First-principles data

According to r2SCAN, MnCoB₄ in Pbam has a cell volume V (24 atoms) of 196.8 Å³.
At the r2SCAN level, BaTb₂MgO₅ in I4/mcm shows a cell volume V of 493.9 Å³ and a number of formula units Z of 4.
At the r2SCAN level, Hf₂AlB₆ in P6/mmm shows a cell volume V of 85.05 Å³, a number of atoms in the cell of 9 and a volume per atom of 9.450 Å³.
At the PET-OMAD-S (machine-learned potential) level, B2 RuTi in Pm3̄m shows a cell volume V (2 atoms) of 28.21 Å³.
According to PBEsol, LaScO₄ in Cm has a cell volume V of 152.5 Å³ and a number of atoms in the cell of 12.
At the r2SCAN level, Na8Au2Te5Cl30 in P-1 shows a cell volume V (45 atoms) of 1285 Å³ and a volume per atom of 28.55 Å³.
At the r2SCAN level, Ca5Se4Te in I4/m shows a cell volume V of 548.2 Å³ and a number of formula units Z of 2.
According to PBEsol, V₂IrCo in R3̄m (remark: not the ground state) has a cell volume V (hexagonal axes) of 152.8 Å³ and a number of atoms in the cell of 12.
According to PBEsol, Ca₃AuIn₂ in P4/mmm has a cell volume V (6 atoms) of 154.3 Å³.
At the r2SCAN+D4 level, AsSeCl in P3m1 shows a cell volume V (Z = 1) of 72.28 Å³.
At the GFN1-xTB (tight binding) level, CuAu-ordered GaAlAs₂ in P4̄m2 shows a cell volume V of 91.23 Å³ and a number of formula units Z of 1.
At the PBE level, PbSi₃Ge₄ in P4̄3m shows a cell volume V (8 atoms) of 195.1 Å³.